First-principles data

Na3TaSe2S2 (space group Fmm2, #42) | r²SCAN+D3(BJ)-ATM | formation energy: -1.2 eV/atom
NiGe2 (space group Fm-3m, #225) | GGA-PBEsol | density: 7.439 g/cm³ | mean distance to the nearest neighbour: 2.454 Å | lattice constant a: 5.668 Å | mean distance from the Ge site to its 4 nearest neighbours: 2.454 Å
Na2NpBr6 (space group P4_2/mnm, #136) | r²SCAN+rVV10 | sizes of spin moments (with spin-orbit coupling, Np): 2.82 μB | net spin moment (with spin-orbit coupling): 2.88 μB per formula unit
Ca2Ni4SiP3 (space group P4mm, #99) | r²SCAN | states at the Fermi level per eV per atom of its element (Ca 3d): 0.30 | states at the Fermi level per eV per atom of its element (Ni 3d): 0.68 | states at the Fermi level per eV per atom of its element (Si 3p): 0.34 | states at the Fermi level per eV per atom of its element (P 3p): 0.32